wurtzite MgTe in P63mc (+1.8% shear strain between [1-100] and [11-20]) was studied in r²SCAN+rVV10, where its hole effective mass (harmonic mean over directions) equals 0.500 m0, its strain energy equals 0.420 meV/atom and its shear stress equals 0.224 GPa.
Within r²SCAN+rVV10, YB in R-3m is found to have an Y 4d electron count per atom (filled states) of 2.0, a centre of gravity of the occupied Y 4d states with respect to the Fermi energy of -1.73 eV, a B 2p electron count per atom (filled states) of 2.4 and a centre of gravity of the occupied B 2p states with respect to the Fermi energy of -3.30 eV.
Conduction-band electrons in NaTbS2 in R-3m was studied in HSE06, where its thermopower at room temperature for a doping level of 1e+18 cm⁻³ equals -527 μV K⁻¹, its thermopower at room temperature for a doping level of 1e+19 cm⁻³ equals -331 μV K⁻¹, its thermopower at room temperature for a doping level of 1e+20 cm⁻³ equals -150 μV K⁻¹ and its thermopower at room temperature for a doping level of 1e+21 cm⁻³ equals -41 μV K⁻¹.
YSc2 in R-3m was studied in r2SCAN, where its cell volume per atom equals 27.5 A^3/atom.
Gd3ScO6 in R-3 (calculated at 600 K) was studied in r2SCAN, where its phonon frequency at which cumulative κ_lat reaches 50% of the total equals 52 cm^-1 and its phonon frequency at which cumulative κ_lat reaches 90% of the total equals 111 cm^-1.
F replacing O in zinc diselenite (ZnSe2O5) in Pbcn (4c site (0, 0.43, 0.25), in equilibrium with the host's decomposition products) was studied in r²SCAN with HSE06 band edges, where its defect formation energy at the valence band maximum (q = +1) equals -0.93 eV, its defect formation energy at the valence band maximum (q = 0) equals 1.53 eV and its defect formation energy at the valence band maximum (q = -1) equals 4.09 eV.
C9H4Cl6O4 in P21 was studied in r²SCAN+rVV10 shifted to the HSE06 gap, where its long-wavelength refractive index equals 1.70, its high-frequency relative permittivity equals 2.90, its n at 589 nm equals 1.73, its Δn(λ → ∞) equals 0.091, its optical anisotropy Δn (589 nm) equals 0.097 and its V-number equals 41.
ZnCdC2N4 in P2/m was studied in PET-OMAD-S (machine-learned potential), where its cell volume per atom equals 11.7 A^3/atom.
Within r2SCAN, SrPdAu2Ge in Imm2 is found to have a density of states at the Fermi level of 0.40 per eV per atom.
C12H13NO6 in P-1 was studied in HSE06, where its calculated electronic band gap equals 3.68 eV.
Within r2SCAN, Li2NiSi in P63/mmc is found to have a cell volume per atom of 14.0 A^3/atom.
Within r2SCAN, CuInHfS4 in Imma is found to have a distance between the nearest copper and sulfur atoms of 2.31 Å, a distance between the nearest hafnium and sulfur atoms of 2.55 Å and a distance between the nearest indium and sulfur atoms of 2.59 Å.